Calculated properties

Ca2UPuP4 [P2/m] was studied in DFT-r2SCAN, where its energy above the hull (EAH) equals 0.0 meV atom⁻¹, its cohesive energy per atom equals 4.70 eV per atom, its electronic DOS g(EF) equals 0.26 per eV per atom, its bare linear specific-heat coefficient γb equals 4.96 mJ/(mol K²), its mass density equals 5.91 g/cm³ and its formation energy E_f calculated with spin–orbit coupling (SOC) equals -1.408 eV per atom.
Within DFT-r2SCAN, TiCuZn2 [F-43m] is found to have an energy above the hull (EAH) of 52 meV atom⁻¹, a cohesive energy per atom of 3.06 eV per atom, an electronic DOS g(EF) of 0.44 per eV per atom, a bare linear specific-heat coefficient γb of 4.12 mJ/(mol K²) and a mass density of 7.37 g/cm³.
Within DFT-r2SCAN, tetragonal Rh-Pd-Pt-Cu compound RhPdPtCu [P4mm] is found to have an energy above the hull (EAH) of 45 meV atom⁻¹, a cohesive energy per atom of 4.83 eV per atom, an electronic DOS g(EF) of 0.60 per eV per atom, a bare linear specific-heat coefficient γb of 5.68 mJ/(mol K²), a mass density of 13.88 g/cm³ and a formation energy E_f calculated with spin–orbit coupling (SOC) of -0.048 eV per atom.
orthorhombic Ca-Rh compound Ca2Rh3 [Immm] was studied in DFT-r2SCAN, where its energy above the hull (EAH) equals 55 meV atom⁻¹, its cohesive energy per atom equals 4.47 eV per atom, its electronic DOS g(EF) equals 0.49 per eV per atom, its bare linear specific-heat coefficient γb equals 5.80 mJ/(mol K²) and its mass density equals 6.35 g/cm³.
Within DFT-r2SCAN, tetragonal calcium gold silicide (Ca2Au5Si2) [P4/mmm] is found to have an energy above the hull (EAH) of 55 meV atom⁻¹, a cohesive energy per atom of 3.94 eV per atom, an electronic DOS g(EF) of 0.29 per eV per atom, a bare linear specific-heat coefficient γb of 6.30 mJ/(mol K²), a mass density of 10.69 g/cm³ and a formation energy E_f calculated with spin–orbit coupling (SOC) of -0.548 eV per atom.
orthorhombic Ca-Cu-Sn compound CaCuSn2 [Cmcm] was studied in DFT-r2SCAN, where its energy above the hull (EAH) equals 78 meV atom⁻¹, its cohesive energy per atom equals 3.46 eV per atom, its electronic DOS g(EF) equals 0.32 per eV per atom, its bare linear specific-heat coefficient γb equals 3.00 mJ/(mol K²), its mass density equals 6.12 g/cm³ and its formation energy E_f calculated with spin–orbit coupling (SOC) equals -0.338 eV per atom.
hexagonal Hf-Fe-Ga compound Hf6FeGa2 [P-62m] was studied in DFT-r2SCAN, where its energy above the hull (EAH) equals 33 meV atom⁻¹, its cohesive energy per atom equals 5.71 eV per atom, its electronic DOS g(EF) equals 1.00 per eV per atom, its bare linear specific-heat coefficient γb equals 21.33 mJ/(mol K²), its mass density equals 12.19 g/cm³ and its formation energy E_f calculated with spin–orbit coupling (SOC) equals -0.326 eV per atom.
rhombohedral Ba-Rh-Ir compound Ba2RhIr [R3m] was studied in r2SCAN+rVV10, where its energy above the hull (EAH) equals 37 meV atom⁻¹, its cohesive energy per atom equals 4.67 eV per atom, its electronic DOS g(EF) equals 0.79 per eV per atom, its bare linear specific-heat coefficient γb equals 7.48 mJ/(mol K²), its mass density equals 6.68 g/cm³ and its formation energy E_f calculated with spin–orbit coupling (SOC) equals -0.199 eV per atom.
orthorhombic Mg-In-Bi compound Mg5In6Bi [Immm] was studied in DFT-r2SCAN, where its energy above the hull (EAH) equals 75 meV atom⁻¹, its cohesive energy per atom equals 2.18 eV per atom, its electronic DOS g(EF) equals 0.41 per eV per atom, its bare linear specific-heat coefficient γb equals 11.8 mJ/(mol K²), its mass density equals 5.89 g/cm³ and its formation energy E_f calculated with spin–orbit coupling (SOC) equals -0.080 eV per atom.
Within DFT-r2SCAN, tetragonal magnesium silver antimonide (MgAg6Sb) [P4/mmm] is found to have an energy above the hull (EAH) of 85 meV atom⁻¹, a cohesive energy per atom of 2.71 eV per atom, an electronic DOS g(EF) of 0.32 per eV per atom, a bare linear specific-heat coefficient γb of 6.00 mJ/(mol K²), a mass density of 8.93 g/cm³ and a formation energy E_f calculated with spin–orbit coupling (SOC) of -0.022 eV per atom.
Within DFT-r2SCAN, tetragonal Sr-Ni-Ir-Sn compound SrNiIrSn2 [I-4m2] is found to have an energy above the hull (EAH) of 92 meV atom⁻¹, a cohesive energy per atom of 4.41 eV per atom, an electronic DOS g(EF) of 0.55 per eV per atom, a bare linear specific-heat coefficient γb of 6.45 mJ/(mol K²), a mass density of 8.60 g/cm³ and a formation energy E_f calculated with spin–orbit coupling (SOC) of -0.388 eV per atom.
monoclinic thallium plutonium zirconium sulfide (Tl3Pu2ZrS6) [C2/m] was studied in r2SCAN+rVV10, where its energy above the hull (EAH) equals 41 meV atom⁻¹, its cohesive energy per atom equals 4.69 eV per atom, its electronic DOS g(EF) equals 0.44 per eV per atom, its bare linear specific-heat coefficient γb equals 12.4 mJ/(mol K²), its mass density equals 7.51 g/cm³ and its formation energy E_f calculated with spin–orbit coupling (SOC) equals -1.400 eV per atom.
Within DFT-r2SCAN, La2ZrAg [P4/mmm] is found to have an energy above the hull (EAH) of 133 meV atom⁻¹, a cohesive energy per atom of 4.11 eV per atom, an electronic DOS g(EF) of 0.93 per eV per atom, a bare linear specific-heat coefficient γb of 8.72 mJ/(mol K²) and a mass density of 6.90 g/cm³.
Within DFT-r2SCAN, cubic radium calcium osmium oxide (Ra2CaOsO6) [Fm-3m] is found to have an energy above the hull (EAH) of 0.0 meV atom⁻¹, a cohesive energy per atom of 5.49 eV per atom, an electronic DOS g(EF) of 0.53 per eV per atom, a bare linear specific-heat coefficient γb of 12.6 mJ/(mol K²), a mass density of 8.53 g/cm³ and a formation energy E_f calculated with spin–orbit coupling (SOC) of -2.478 eV per atom.
Within r2SCAN+rVV10, Ba2Au2Sb [C2/m] is found to have an energy above the hull (EAH) of 108 meV atom⁻¹, a cohesive energy per atom of 3.86 eV per atom, an electronic DOS g(EF) of 0.39 per eV per atom, a bare linear specific-heat coefficient γb of 4.55 mJ/(mol K²), a mass density of 8.13 g/cm³ and a formation energy E_f calculated with spin–orbit coupling (SOC) of -0.881 eV per atom.
Within DFT-r2SCAN, ScPt5Ga [P4/mmm] is found to have an energy above the hull (EAH) of 33 meV atom⁻¹, a cohesive energy per atom of 5.89 eV per atom, an electronic DOS g(EF) of 0.59 per eV per atom, a bare linear specific-heat coefficient γb of 9.80 mJ/(mol K²), a mass density of 16.02 g/cm³ and a formation energy E_f calculated with spin–orbit coupling (SOC) of -0.813 eV per atom.
Within DFT-r2SCAN, orthorhombic lanthanum platinum germanide (LaPtGe2) [Immm] is found to have an energy above the hull (EAH) of 20 meV atom⁻¹, a cohesive energy per atom of 5.33 eV per atom, an electronic DOS g(EF) of 0.31 per eV per atom, a bare linear specific-heat coefficient γb of 2.88 mJ/(mol K²), a mass density of 9.53 g/cm³ and a formation energy E_f calculated with spin–orbit coupling (SOC) of -0.985 eV per atom.
cubic Mn-Pt compound MnPt7 [Fm-3m] was studied in DFT-r2SCAN, where its energy above the hull (EAH) equals 0.0 meV atom⁻¹, its cohesive energy per atom equals 5.65 eV per atom, its electronic DOS g(EF) equals 1.15 per eV per atom, its bare linear specific-heat coefficient γb equals 21.60 mJ/(mol K²), its mass density equals 19.44 g/cm³ and its formation energy E_f calculated with spin–orbit coupling (SOC) equals -0.260 eV per atom.
PaPd6In [P4/mmm] was studied in DFT-r2SCAN, where its energy above the hull (EAH) equals 0.0 meV atom⁻¹, its cohesive energy per atom equals 4.89 eV per atom, its electronic DOS g(EF) equals 0.14 per eV per atom, its bare linear specific-heat coefficient γb equals 2.72 mJ/(mol K²), its mass density equals 12.22 g/cm³ and its formation energy E_f calculated with spin–orbit coupling (SOC) equals -0.734 eV per atom.
Within r2SCAN+rVV10, triclinic CoTe2I [P-1] is found to have an energy above the hull (EAH) of 52 meV atom⁻¹, a cohesive energy per atom of 2.99 eV per atom, an electronic DOS g(EF) of 0.50 per eV per atom, a bare linear specific-heat coefficient γb of 4.72 mJ/(mol K²), a mass density of 7.00 g/cm³ and a formation energy E_f calculated with spin–orbit coupling (SOC) of -0.134 eV per atom.
Within r2SCAN+rVV10, monoclinic nickel rhodium telluride (NiRhTe4) [C2/m] is found to have an energy above the hull (EAH) of 9 meV atom⁻¹, a cohesive energy per atom of 3.81 eV per atom, an electronic DOS g(EF) of 0.37 per eV per atom, a bare linear specific-heat coefficient γb of 5.16 mJ/(mol K²), a mass density of 7.92 g/cm³ and a formation energy E_f calculated with spin–orbit coupling (SOC) of -0.351 eV per atom.
Within DFT-r2SCAN, tetragonal scandium nickel boride (Sc4NiB14) [P4/mnc] is found to have an energy above the hull (EAH) of 0.0 meV atom⁻¹, a cohesive energy per atom of 6.29 eV per atom, an electronic DOS g(EF) of 0.13 per eV per atom, a bare linear specific-heat coefficient γb of 5.9 mJ/(mol K²) and a mass density of 3.66 g/cm³.
Within DFT-r2SCAN, orthorhombic Cr-Rh-Pt compound Cr2RhPt [Pmm2] is found to have an energy above the hull (EAH) of 34 meV atom⁻¹, a cohesive energy per atom of 4.80 eV per atom, an electronic DOS g(EF) of 0.74 per eV per atom, a bare linear specific-heat coefficient γb of 6.96 mJ/(mol K²), a mass density of 11.95 g/cm³ and a formation energy E_f calculated with spin–orbit coupling (SOC) of -0.275 eV per atom.
Sc2FeZnC [P4/mmm] was studied in DFT-r2SCAN, where its energy above the hull (EAH) equals 45 meV atom⁻¹, its cohesive energy per atom equals 4.79 eV per atom, its electronic DOS g(EF) equals 0.56 per eV per atom, its bare linear specific-heat coefficient γb equals 6.60 mJ/(mol K²) and its mass density equals 4.84 g/cm³.
orthorhombic yttrium tin bismuth nitride (Y4SnBiN) [Cmcm] was studied in r2SCAN+rVV10, where its energy above the hull (EAH) equals 80 meV atom⁻¹, its cohesive energy per atom equals 5.20 eV per atom, its electronic DOS g(EF) equals 0.41 per eV per atom, its bare linear specific-heat coefficient γb equals 6.86 mJ/(mol K²), its mass density equals 6.61 g/cm³ and its formation energy E_f calculated with spin–orbit coupling (SOC) equals -1.164 eV per atom.
Within DFT-r2SCAN, MgZn6Ga2 [Immm] is found to have an energy above the hull (EAH) of 101 meV atom⁻¹, a cohesive energy per atom of 1.76 eV per atom, an electronic DOS g(EF) of 0.30 per eV per atom, a bare linear specific-heat coefficient γb of 6.30 mJ/(mol K²) and a mass density of 6.33 g/cm³.
ThTe2Cl2 [C2/m] was studied in r2SCAN+rVV10, where its energy above the hull (EAH) equals 44 meV atom⁻¹, its cohesive energy per atom equals 4.50 eV per atom, its electronic DOS g(EF) equals 0.19 per eV per atom, its bare linear specific-heat coefficient γb equals 2.30 mJ/(mol K²), its mass density equals 5.82 g/cm³ and its formation energy E_f calculated with spin–orbit coupling (SOC) equals -1.705 eV per atom.
Within DFT-r2SCAN, Ni6AuZn5 [P2/m] is found to have an energy above the hull (EAH) of 24 meV atom⁻¹, a cohesive energy per atom of 3.41 eV per atom, an electronic DOS g(EF) of 0.34 per eV per atom, a bare linear specific-heat coefficient γb of 9.5 mJ/(mol K²), a mass density of 10.1 g/cm³ and a formation energy E_f calculated with spin–orbit coupling (SOC) of -0.196 eV per atom.
Nb2P5 [Pnma] was studied in DFT-r2SCAN, where its energy above the hull (EAH) equals 19 meV atom⁻¹, its cohesive energy per atom equals 4.90 eV per atom, its electronic DOS g(EF) equals 0.44 per eV per atom, its bare linear specific-heat coefficient γb equals 7.28 mJ/(mol K²) and its mass density equals 5.05 g/cm³.
Within DFT-r2SCAN, tetragonal Ni-Zn-Sn compound NiZnSn [P4/nmm] is found to have an energy above the hull (EAH) of 62 meV atom⁻¹, a cohesive energy per atom of 3.26 eV per atom, an electronic DOS g(EF) of 0.49 per eV per atom, a bare linear specific-heat coefficient γb of 3.51 mJ/(mol K²), a mass density of 8.22 g/cm³ and a formation energy E_f calculated with spin–orbit coupling (SOC) of -0.133 eV per atom.
Within DFT-r2SCAN, hexagonal manganese gold aluminum carbide (Mn4AuAlC2) [P-6m2] is found to have an energy above the hull (EAH) of 76 meV atom⁻¹, a cohesive energy per atom of 4.55 eV per atom, an electronic DOS g(EF) of 0.16 per eV per atom, a bare linear specific-heat coefficient γb of 3.04 mJ/(mol K²), a mass density of 8.22 g/cm³ and a formation energy E_f calculated with spin–orbit coupling (SOC) of -0.159 eV per atom.
Within DFT-r2SCAN, tetragonal chromium cobalt boride (Cr9CoB6) [I4/m] is found to have an energy above the hull (EAH) of 44 meV atom⁻¹, a cohesive energy per atom of 4.85 eV per atom, an electronic DOS g(EF) of 0.54 per eV per atom, a bare linear specific-heat coefficient γb of 20.3 mJ/(mol K²) and a mass density of 6.72 g/cm³.